We ran r2SCAN+U on Ru2VO5 [C2/c] and found that its unit cell volume (32 atoms) is 333.8 Å³.